Computed values

[r²SCAN] Sr-Cu-Au-Zn compound Sr2CuAu4Zn3 (No. 115): distance to the convex hull = 43 meV atom⁻¹, cohesive energy = 3.06 eV/atom, density of states at the Fermi level = 0.43 per eV per atom, Sommerfeld constant without mass enhancement = 10.2 mJ/(mol K²), D_calc = 9.69 g/cm³, formation energy with SOC = -0.507 eV/atom
[r²SCAN+U] strontium chromium tantalum oxide Sr3CrTa2O9 (No. 164): distance to the convex hull = 46 meV atom⁻¹, density of states at the Fermi level = 0.12 per eV per atom, Sommerfeld constant without mass enhancement = 4.3 mJ/(mol K²), D_calc = 7.23 g/cm³, formation energy with SOC = -3.204 eV/atom
[r²SCAN] Sc-Pt compound Sc2Pt (No. 62): distance to the convex hull = 0.0 meV atom⁻¹, cohesive energy = 5.63 eV/atom, density of states at the Fermi level = 0.96 per eV per atom, Sommerfeld constant without mass enhancement = 6.78 mJ/(mol K²), D_calc = 7.75 g/cm³, formation energy with SOC = -1.046 eV/atom
[r²SCAN] ScAg7Zn5 (Imm2): distance to the convex hull = 27 meV atom⁻¹, cohesive energy = 2.52 eV/atom, density of states at the Fermi level = 0.40 per eV per atom, Sommerfeld constant without mass enhancement = 12.2 mJ/(mol K²), D_calc = 8.72 g/cm³
[r²SCAN] La-Al-Sn compound La8Al2Sn (No. 71): distance to the convex hull = 86 meV atom⁻¹, cohesive energy = 4.11 eV/atom, density of states at the Fermi level = 1.10 per eV per atom, Sommerfeld constant without mass enhancement = 28.5 mJ/(mol K²), D_calc = 6.07 g/cm³, formation energy with SOC = -0.303 eV/atom
[r²SCAN] Mo-Fe-Ni-Ir compound MoFeNiIr (No. 119): distance to the convex hull = 87 meV atom⁻¹, cohesive energy = 5.65 eV/atom, density of states at the Fermi level = 0.56 per eV per atom, Sommerfeld constant without mass enhancement = 5.28 mJ/(mol K²), D_calc = 12.84 g/cm³, formation energy with SOC = -0.136 eV/atom
[r²SCAN] Zr5Si2As (I4/mcm): distance to the convex hull = 21 meV atom⁻¹, cohesive energy = 6.04 eV/atom, density of states at the Fermi level = 0.80 per eV per atom, Sommerfeld constant without mass enhancement = 15.12 mJ/(mol K²), D_calc = 6.37 g/cm³
[r²SCAN] Nb-W-Rh compound Nb2WRh (No. 123): distance to the convex hull = 62 meV atom⁻¹, cohesive energy = 6.79 eV/atom, density of states at the Fermi level = 0.82 per eV per atom, Sommerfeld constant without mass enhancement = 7.68 mJ/(mol K²), D_calc = 11.95 g/cm³, formation energy with SOC = -0.207 eV/atom